Computed values

crystal & space group & functional & result \\
\hline
LiEu(SO4)2 & P-4n2, No. 118 & r2SCAN meta-GGA & electron effective mass m* 8.00 m0 \\
C17H16N2O3 & P-1 & r2SCAN+rVV10 & V/N 9 Å³ per atom \\
C10H11Br2CuNO5S & P-1 & r2SCAN+rVV10 & net magnetic moment μ 0.0 μ_B/atom \\
Sc3MnC4 & Immm, No. 71 & r2SCAN meta-GGA & volume scaling exponent of the magnetic moment 1.51; B 167 GPa \\